Simulation summary

According to r2SCAN meta-GGA, LiFeHfZrO6 (R3) has a volume of the unit cell (hexagonal axes) of 343.1 Å³ and a number of formula units Z of 3.
At the PET-OMat-S (machine-learned potential) level, SrCo5P2 (Immm) shows a unit cell volume (Z = 2) of 212.0 Å³.
At the r2SCAN meta-GGA level, triclinic WO3 (P-1) shows a cell volume V of 428.5 Å³, a number of formula units Z of 8 and a volume per atom of 13.39 Å³.
At the r2SCAN meta-GGA level, CeNb2C3 (C2/m) shows a volume of the unit cell of 311.5 Å³ and a number of atoms in the cell of 24.